{"formula": "Ta₂Ni₂Ir", "sg": "P4/mbm", "xc": "r2SCAN meta-GGA", "R(450 nm) [%]": 50, "R(550 nm) [%]": 50, "R(633 nm) [%]": 51, "R(650 nm) [%]": 52}
{"formula": "LaRhCuSn2", "sg": "P21/m", "xc": "r2SCAN meta-GGA", "R(450 nm) [%]": 40, "R(550 nm) [%]": 46, "R(633 nm) [%]": 49, "R(650 nm) [%]": 52}
{"formula": "ScCu12", "sg": "I4/mmm", "xc": "r2SCAN meta-GGA", "R(450 nm) [%]": 60, "R(550 nm) [%]": 59, "R(633 nm) [%]": 63, "R(650 nm) [%]": 65}
{"formula": "Tl₂PtI₅", "sg": "Fmmm", "xc": "r²SCAN+rVV10", "R(450 nm) [%]": 22, "R(550 nm) [%]": 20, "R(633 nm) [%]": 23, "R(650 nm) [%]": 23}
{"formula": "La₇Sn₃", "sg": "C2/m", "xc": "r2SCAN meta-GGA", "R(450 nm) [%]": 52, "R(550 nm) [%]": 55, "R(633 nm) [%]": 57, "R(650 nm) [%]": 57}
{"formula": "La₂Ir₂Sn", "sg": "C2/c", "xc": "r2SCAN meta-GGA", "R(450 nm) [%]": 47, "R(550 nm) [%]": 49, "R(633 nm) [%]": 50, "R(650 nm) [%]": 50}
{"formula": "Y₈Sn₃Te₄S", "sg": "R3̄m", "xc": "r²SCAN+rVV10", "R(450 nm) [%]": 33, "R(550 nm) [%]": 36, "R(633 nm) [%]": 36, "R(650 nm) [%]": 36}
{"formula": "LiZrPt", "sg": "Cmcm", "xc": "r2SCAN meta-GGA", "R(450 nm) [%]": 41, "R(550 nm) [%]": 46, "R(633 nm) [%]": 50, "R(650 nm) [%]": 52}
{"formula": "La₂TeS", "sg": "R3̄m", "xc": "r²SCAN+rVV10", "R(450 nm) [%]": 18, "R(550 nm) [%]": 16, "R(633 nm) [%]": 37, "R(650 nm) [%]": 44}
{"formula": "NbIr3In2", "sg": "P4/mmm", "xc": "r2SCAN meta-GGA", "R(450 nm) [%]": 50, "R(550 nm) [%]": 56, "R(633 nm) [%]": 55, "R(650 nm) [%]": 56}
{"formula": "Ta₆MnGa₂", "sg": "P6̄2m", "xc": "r2SCAN meta-GGA", "R(450 nm) [%]": 52, "R(550 nm) [%]": 55, "R(633 nm) [%]": 56, "R(650 nm) [%]": 56}
{"formula": "HfRhAuZn", "sg": "I-4m2", "xc": "r2SCAN meta-GGA", "R(450 nm) [%]": 47, "R(550 nm) [%]": 56, "R(633 nm) [%]": 55, "R(650 nm) [%]": 55}